DFT results

rhombohedral dysprosium copper oxide (DyCu31O48) (space group R3) was studied in r2SCAN+U, where its unit-cell volume (hexagonal axes) equals 2294 Å³ and its number of formula units Z equals 3.

Within HSE06, TlLaF4 (space group Pnma) is found to have a unit cell volume (24 atoms) of 416.4 Å³ and a volume per atom of 17.35 Å³.